{"formula": "CdZnTe2", "sg": "I-42d", "case": "(102) surface", "xc": "r2SCAN+rVV10", "specific surface energy [J/m^2]": 0.40}